HSE06 gives IrCdBiO₆ in P3̄1c a largest sphere-integrated Ir moment magnitude of 0.97 Bohr magnetons.
r2SCAN predicts that KTaO3 in Pm-3m (+1% uniaxial strain along [110]) has a calculated density of 6.942 g/cm3, a nearest-neighbor distance averaged over all atoms of 2.163 Å, a shortest center-to-vertex distance in the O coordination polyhedron of 1.996 Å, a maximum first-shell O–neighbour separation r_max of 2.004 Å and an average transverse strain of -0.256 %. As measured, unstrained KTaO3 (perovskite type, Pm-3m) has a density of 7.013 g/cm³ (X-ray cell volume).
r2SCAN gives CdRb₂H₄ in Pnma an effective electron mass in the a direction of 0.54 m_e, an electron effective mass along the b axis of 0.57 m_e and an electron effective mass along the c axis of 1.9 m_e.
r2SCAN predicts that MgIrCuZn in F-43m has a free-carrier plasma frequency of 6.72 eV, a Fermi-surface rms average of v_F of 8.58 ×10⁵ m/s and a product of resistivity and mean free path of 9.81 ×10⁻¹⁶ Ω m².
r2SCAN+U predicts that CaLaCrVO6 in Pc has an elastic constant C11 of 320 GPa, an elastic constant C12 of 143 GPa, an elastic constant C13 of 136 GPa, an elastic constant C22 of 292 GPa, an elastic constant C23 of 112 GPa and an elastic constant C33 of 324 GPa.
r2SCAN+rVV10 gives Rb₆OTe₂ in P3̄m1 a formation energy from the elements of -1.2 eV atom⁻¹.
r2SCAN+rVV10 gives In₂BiTe₃ in Immm an imaginary part of the interband dielectric function at 0.5 eV of 49, an imaginary part of the interband dielectric function at 0.75 eV of 40, an imaginary part of the interband dielectric function at 1 eV of 34, an imaginary part of the interband dielectric function at 1.25 eV of 38, an imaginary part of the interband dielectric function at 1.5 eV of 31 and an imaginary part of the interband dielectric function at 2 eV of 26.
r2SCAN with spin–orbit coupling predicts that Ba3In2Sb4 in C2/c has a spin splitting ΔE_VB of 0.00 meV, an α (VB spin splitting) of 0.00 eV Å, an energy separation of the spin-split conduction bands of 0.00 meV and a conduction-band spin-splitting coefficient α of 0.00 eV Å.
r2SCAN predicts that Ga₉Au₂Ca₃ in Immm has a small-sphere absorption in water over the 400–700 nm range of 11 μm²/μm³ and a small-sphere absorption in water over the 700–1350 nm range of 3.6 μm²/μm³.
r2SCAN with HSE06 band edges predicts that Agᵢ in Ag₄P₂S₇ in C2/c has a spectral width of the emission at room temperature (h⁺ capture, initial q = -1) of 0.41 eV.
r2SCAN predicts that Au₄PtBa₈ in R3̄m has an elastic constant C11 of 29.8 GPa, an elastic constant C12 of 12.8 GPa, an elastic constant C13 of 12.8 GPa, an elastic constant C33 of 28.0 GPa, an elastic constant C44 of 9.8 GPa and an elastic constant C14 of -0.9 GPa.
r2SCAN+rVV10 with HSE06 band edges predicts that C2/c SnNb2O6(100) on P63/mmc InGaO3(0001) has a VBO (film − the substrate) of 2.06 eV and a CBO (film − the substrate) of 1.24 eV.